DFT results

According to r2SCAN with HSE06 band edges, a P interstitial in cubic ordered In0.75Ga0.25P (space group P-43m) has a number of singly occupied orbitals in the +1 charge state of 0.00, a number of singly occupied orbitals in the 0 charge state of 1 and a number of singly occupied orbitals in the -1 charge state of 0.00. According to r2SCAN with HSE06 band edges, a N-on-O substitution in y-YDS (on the 2e position, fractional coordinates 0.99, 0.25, 0.34) has a number of singly occupied orbitals in the +1 charge state of 2, a number of singly occupied orbitals in the 0 charge state of 1 and a number of singly occupied orbitals in the -1 charge state of 0.00.